Calculated properties

Compound  Symmetry  System  measured  Functional  Result
Ca8P5Cl  I-4  at 300 K  -  r2SCAN meta-GGA  lattice thermal conductivity 1.9 W/(m·K); isotopically pure lattice thermal conductivity 1.9 W/(m·K); κ_L at 100 nm grain size 1.6 W/(m·K); lattice thermal diffusivity α_L 1.2 mm²/s; volumetric specific heat at constant volume 1.61 MJ/(m³ K); heat-capacity-weighted anharmonic linewidth (% of frequency) 2.2
Mg2Mn3O8  C2/m, no. 12  at 300 K  -  r²SCAN+U  a-axis phonon thermal conductivity κ_ph 13 W/(m·K); lattice thermal conductivity along the b axis 19 W/(m·K); phonon thermal conductivity parallel to c 23 W/(m·K)
Ba3Cu3Sc4O12  I4/mcm, no. 140  at 300 K  -  r2SCAN meta-GGA  a-axis phonon thermal conductivity κ_ph 2.0 W/(m·K); lattice thermal conductivity along the b axis 2.0 W/(m·K); phonon thermal conductivity parallel to c 3.0 W/(m·K)
In2WO6  P4_2/mnm, no. 136  at 300 K  -  r2SCAN meta-GGA  lattice thermal conductivity 12 W/(m·K); isotopically pure lattice thermal conductivity 12 W/(m·K); κ_L at 100 nm grain size 7.3 W/(m·K); lattice thermal diffusivity α_L 4.5 mm²/s; volumetric specific heat at constant volume 2.59 MJ/(m³ K); heat-capacity-weighted anharmonic linewidth (% of frequency) 2.3
antifluorite Li2O  -  at 600 K  -  r2SCAN meta-GGA  lattice thermal conductivity 10 W/(m·K); isotopically pure lattice thermal conductivity 10 W/(m·K); κ_L at 100 nm grain size 9.1 W/(m·K); lattice thermal diffusivity α_L 2.1 mm²/s; volumetric specific heat at constant volume 4.70 MJ/(m³ K); heat-capacity-weighted anharmonic linewidth (% of frequency) 5.3
Ba4TeS3  Cmmm  at 300 K  -  r²SCAN+rVV10  lattice thermal conductivity 2.9 W/(m·K); isotopically pure lattice thermal conductivity 2.9 W/(m·K); κ_L at 100 nm grain size 1.7 W/(m·K); lattice thermal diffusivity α_L 2.5 mm²/s; volumetric specific heat at constant volume 1.14 MJ/(m³ K); heat-capacity-weighted anharmonic linewidth (% of frequency) 3.4
spinel MgGa2O4  -  at 300 K  thermal conductivity 16.26 W/(m K) (spinel, single crystal, 298 K)  r2SCAN meta-GGA  lattice thermal conductivity 22 W/(m·K); isotopically pure lattice thermal conductivity 23 W/(m·K); κ_L at 100 nm grain size 9.7 W/(m·K); lattice thermal diffusivity α_L 7.6 mm²/s; volumetric specific heat at constant volume 2.95 MJ/(m³ K); heat-capacity-weighted anharmonic linewidth (% of frequency) 1.4
quartz-type BAsO4  P3121  at 300 K  -  r2SCAN meta-GGA  lattice thermal conductivity 11 W/(m·K); isotopically pure lattice thermal conductivity 12 W/(m·K); κ_L at 100 nm grain size 6.2 W/(m·K); lattice thermal diffusivity α_L 4.8 mm²/s; volumetric specific heat at constant volume 2.38 MJ/(m³ K); heat-capacity-weighted anharmonic linewidth (% of frequency) 1.2
double perovskite Ba2MnMoO6  -  at 300 K  -  r²SCAN+U  lattice thermal conductivity 3.6 W/(m·K); isotopically pure lattice thermal conductivity 3.7 W/(m·K); κ_L at 100 nm grain size 2.9 W/(m·K); lattice thermal diffusivity α_L 1.5 mm²/s; volumetric specific heat at constant volume 2.48 MJ/(m³ K); heat-capacity-weighted anharmonic linewidth (% of frequency) 2.9
scheelite CaWO4  -  at 300 K  thermal conductivity 4.6 W/(m K) (single crystal)  r2SCAN meta-GGA  lattice thermal conductivity 2.8 W/(m·K); isotopically pure lattice thermal conductivity 2.8 W/(m·K); κ_L at 100 nm grain size 2.4 W/(m·K); lattice thermal diffusivity α_L 1.2 mm²/s; volumetric specific heat at constant volume 2.40 MJ/(m³ K); heat-capacity-weighted anharmonic linewidth (% of frequency) 2.8
Ba2SrRuO6  I4/m, no. 87  at 300 K  -  r2SCAN meta-GGA  a-axis phonon thermal conductivity κ_ph 1.0 W/(m·K); lattice thermal conductivity along the b axis 1.0 W/(m·K); phonon thermal conductivity parallel to c 1.0 W/(m·K)
Rb2PtC2  P-3m1, no. 164  at 600 K  -  r2SCAN meta-GGA  a-axis phonon thermal conductivity κ_ph 0.67 W/(m·K); lattice thermal conductivity along the b axis 0.67 W/(m·K); phonon thermal conductivity parallel to c 7.4 W/(m·K)
ZrMoO4  C2/m, no. 12  at 300 K  -  r²SCAN+U  lattice thermal conductivity 20 W/(m·K); isotopically pure lattice thermal conductivity 21 W/(m·K); κ_L at 100 nm grain size 13 W/(m·K); lattice thermal diffusivity α_L 7.9 mm²/s; volumetric specific heat at constant volume 2.59 MJ/(m³ K); heat-capacity-weighted anharmonic linewidth (% of frequency) 1.7
BeGeAsP  I212121  at 300 K  -  r2SCAN meta-GGA  a-axis phonon thermal conductivity κ_ph 47 W/(m·K); lattice thermal conductivity along the b axis 47 W/(m·K); phonon thermal conductivity parallel to c 44 W/(m·K)
Zn2FeCr3O8  R-3m, no. 166  at 300 K  -  r²SCAN+U  a-axis phonon thermal conductivity κ_ph 34 W/(m·K); lattice thermal conductivity along the b axis 34 W/(m·K); phonon thermal conductivity parallel to c 33 W/(m·K)
ScGa(BO3)2  R-3, no. 148  at 600 K  -  r2SCAN meta-GGA  a-axis phonon thermal conductivity κ_ph 7.4 W/(m·K); lattice thermal conductivity along the b axis 7.4 W/(m·K); phonon thermal conductivity parallel to c 6.1 W/(m·K)